| Formula | Symmetry | Theory | Result |
|---|---|---|---|
| orthorhombic CaRu₂IrB₂ | Cmmm | r²SCAN | maximum atomic magnetic moment μ_max 0.29 μ_B; magnetisation μ0M 0.00 T; magnitude of the spin polarization at the Fermi level 0.00 %; lowest energy among non-FM spin configurations, referenced to FM -8 meV per magnetic atom |
| orthorhombic Mg₈AuAl₂ | Immm | r²SCAN | Fermi-level density of states 0.33 per eV per atom |
| rhombohedral Cu₃Mg₂SbO₆ | R3̄c | r2SCAN+U, scaled to measurement | r²SCAN+U emission energy Eem of Mn²⁺ 1.61 eV |
| rhombohedral Ba₆Lu₂W₃O₁₈ | R3̄m | r2SCAN+SOC | electronic band gap at the r2SCAN+SOC level 2.95 eV |